According to r²SCAN+rVV10, hexagonal InN(11-20)/cubic BaSnO3(110), lattice match 2 has a work of separation of 1.49 J/m², a shortest distance across of 2.04 Å and an interface dipole of -0.00575 eV.
According to DFT-r2SCAN, Ag(BF4)Cl [P4/nmm] has a Neel temperature of 31 K, a mean field temperature of 51 K, a Curie Weiss temperature of -50 K, a magnon bandwidth of 115 meV, a fastest magnon speed of 69 km/s and a slowest magnon speed of 45 km/s.
At the r²SCAN with HSE06 band edges level, substitutional O on the N site in trihafnium tetranitride (Hf3N4) [C2/m] (lattice site 4i, frac. coords [0.15, 0, 0.34]) (remark: further charges may be stable) shows a transition level below conduction band (+1/0) of 0.00 eV.
At the DFT-r2SCAN level, Be12GeSi8B3C9N3 [P63cm] shows a calculated band gap of 1.11 eV.
At the r²SCAN+U level, Cr4OF11 [C2] (at 600 kelvin) shows a cubic forces at classical thermal displacements percent of harmonic of 24, a four phonon percent of heat carrying phonons scattering of 12 and a tunnelling percent of conductivity of 15.
At the r²SCAN+rVV10 level, Tl2SiSe3 [P-1] shows an elastic constant (C11) of 31.8 GPa, an elastic constant (C12) of 16.2 GPa, an elastic constant (C13) of 12.6 GPa, an elastic constant (C22) of 37.6 GPa, an elastic constant (C23) of 13.4 GPa and an elastic constant (C33) of 48.1 GPa.
At the EAM (force field) level, titanium (Ti) [P6/mmm] shows a lowest optical phonon at the zone centre (negative if imaginary) of -91.59 cm⁻¹.
At the DFT-PBEsol level, LaSn [Pm-3m] shows a formation energy of -0.69 eV/atom.